Ca3MgCdO5 (space group P3m1, #156) was studied in a search for surface states (r2SCAN) (remark: a learned potential puts a cut that couldn't be used 0.39 J/m² lower), where its calculated intrusion of empty surface bands into the bulk gap equals 0.16 eV, its calculated energy by which filled surface states extend into the bandgap equals 0.00 eV and its calculated combined extension of occupied and unoccupied surface states into the gap equals 0.16 eV.